Simulation summary

When tetragonal InRh2V (P4/mmm) is calculated with DFT-r2SCAN, the maximum local spin magnetic moment μ_spin within a sphere is 0.94 μ_B.
When tetragonal FeRu4Sc3 (P4/mmm) is calculated with DFT-r2SCAN, the maximum local spin magnetic moment μ_spin within a sphere is 3.25 μ_B.
When hexagonal CoGaV (P-62m) is calculated with DFT-r2SCAN, the maximum local spin magnetic moment μ_spin within a sphere is 0.71 μ_B.
When cubic Fe2SnTa (Fm-3m) is calculated with DFT-r2SCAN, the maximum local spin magnetic moment μ_spin within a sphere is 1.92 μ_B.
When cubic FeGaRu2 (Fm-3m) is calculated with DFT-r2SCAN, the maximum local spin magnetic moment μ_spin within a sphere is 3.10 μ_B.
When triclinic C28H24CoN4O10 (P-1) is calculated with r2SCAN+rVV10, the maximum local spin magnetic moment μ_spin within a sphere is 2.57 μ_B.
We ran DFT-r2SCAN on orthorhombic AlB2CoCr (Amm2) and found that its maximum local spin magnetic moment μ_spin within a sphere is 0.89 μ_B.
When K2MnCl2F2 (I4/mmm) is calculated with r2SCAN+U, the maximum local spin magnetic moment μ_spin within a sphere is 4.27 μ_B.